Calculated properties

Formula & Space group & Theory & ρλ product along the least favorable axis [×10⁻¹⁶ Ω m²] \\
\hline
B$_{2}$InPt$_{7}$ & C222, #21 & r²SCAN & 24.5 \\
Mg4RhSn2 & Cmmm & r²SCAN & 28.5 \\